{"compound": "SrPd2AsP", "space_group": "I4mm", "method": "r²SCAN", "bulk modulus [GPa]": 100}
{"compound": "NaPbCoH6", "space_group": "F-43m", "method": "MACE-MPA-0 (machine-learned potential)", "bulk modulus [GPa]": 41}
{"compound": "cesium tetraiodoferrate(III) (CsFeI4)", "space_group": "P21/c", "method": "r2SCAN+U+rVV10", "bulk modulus [GPa]": 11}
{"compound": "Zr2TaC2", "space_group": "C2/c", "method": "r²SCAN", "bulk modulus [GPa]": 190}